r2SCAN predicts that Al₂Tc₂LaB in P4/mmm has a site moments (Tc) of 0.11 μB.